Calculated properties

formula, space group, method, result
K3MnO4, "I-42m, #121", r2SCAN+U, Neel temperature 1.7 K; mean field temperature 2.4 K; Curie Weiss temperature -4.4 K; magnon bandwidth 0.82 meV; fastest magnon speed 0.43 km/s; slowest magnon speed 0.30 km/s
NiCN2, "P63/mmc, #194", DFT-r2SCAN, Neel temperature 321 K; mean field temperature 583 K; Curie Weiss temperature -367 K; magnon bandwidth 186 meV; fastest magnon speed 100 km/s
CuPO3F·2H2O, P21/c, r2SCAN+U+rVV10, Neel temperature 7.3 K; mean field temperature 17 K; Curie Weiss temperature -12 K; magnon bandwidth 10 meV; fastest magnon speed 4.0 km/s
VNiPd2, I4/mmm, DFT-r2SCAN, Neel temperature 310 K; mean field temperature 402 K; magnon bandwidth 401 meV; slowest magnon speed 65 km/s